First-principles data

With r²SCAN, we obtain for CsP2SeO8 in C2/m a conventional cell volume of 361.4 Å³ and a number of atoms in the cell of 24.
Calculations on PdFe in Pm-3m with WC (remark: not the ground state) yield a conventional cell volume (Z = 1) of 27.33 Å³.
Calculations on VTi3C2P2 in P-3m1 with HSE06 yield a conventional cell volume of 190.4 Å³ and a number of formula units Z of 2.
With HSE06, we obtain for Cd5S2Se2Te in Cm a conventional cell volume (20 atoms) of 572.9 Å³.
Calculations on MgCdZn2O4 in Pmm2 with vdW-DF2 yield a conventional cell volume of 111.6 Å³ and a number of formula units Z of 1.
With PBE+D3(BJ), we obtain for WMoS4 in C2/m a conventional cell volume of 416.3 Å³, a number of formula units Z of 4 and a volume per atom of 17.35 Å³.
With r2SCAN+rVV10, we obtain for Cu2GaAlTe4 in I-42m a conventional cell volume of 431.2 Å³ and a number of formula units Z of 2.
Calculations on CdSrO2 in R-3m with r2SCANh yield a conventional cell volume (hexagonal axes) of 239.8 Å³ and a number of atoms in the cell of 12.
Calculations on Nb2InK3O8 in P-3m1 with SCAN+rVV10 yield a conventional cell volume of 226.6 Å³ and a number of formula units Z of 1.
With rVV10, we obtain for Mo2NbS3Se3 in Cm a conventional cell volume (18 atoms) of 365.9 Å³.
Calculations on triiron nitride in P6322 with PET-OMat-S (machine-learned potential) yield a conventional cell volume (Z = 2) of 80.79 Å³.
Calculations on zinc-blende Si0.5Sn0.5 with PET-OMAD-S (machine-learned potential) yield a conventional cell volume of 215.3 Å³ and a number of atoms in the cell of 8.
With r²SCAN, we obtain for Sn3Ru12MgSc8 in I4/mmm a conventional cell volume of 772.8 Å³, a number of atoms in the cell of 48 and a volume per atom of 16.10 Å³.
With PET-OMAD-S (machine-learned potential), we obtain for sulvanite copper niobium selenide a conventional cell volume of 174.4 Å³ and a number of formula units Z of 1.
Calculations on Tm3TiBi5 in P63/mcm with r2SCAN+rVV10 yield a conventional cell volume of 470.9 Å³, a number of formula units Z of 2 and a volume per atom of 26.16 Å³.
With MACE-MPA-0 (machine-learned potential), we obtain for Rb2K2SeTe in R3m a conventional cell volume (hexagonal axes) of 829.1 Å³ and a number of formula units Z of 3.